[HSE12s+SOC] Hf₃ZrIr₄Sb₄ (P-42m): energy of mixing from HfIrSb and ZrIrSb in the P-42m structure = 13.28 meV/atom